Calculated properties

With r2SCAN meta-GGA, we obtain for orthorhombic FeRuIr₄ (space group Cmc2₁) an energy above the hull (EAH) of 71 meV atom⁻¹, an energy of cohesion of 6.60 eV/atom, a total density of states (TDOS) at EF of 0.86 per eV per atom, a bare Sommerfeld coefficient of 12.12 mJ/(mol K²), a mass density of 18.55 g/cm^3 and a formation energy with SOC of -0.032 eV/atom.
Calculations on rhombohedral Na₅AgAl₂F₁₂ (space group R3) with a learned potential, harmonic, on a structure that the potential relaxed and DFT didn't yield an upper edge divided by lower edge of the lowest-frequency gap in the phonon spectrum computed with a machine-learning force field (1 without a gap) of 1.03, a zero-point vibrational energy (ZPVE) from a machine-learning interatomic potential of 52.6 meV atom⁻¹ and a vibrational entropy at 298 K from a machine-learning potential of 498 J/(mol K).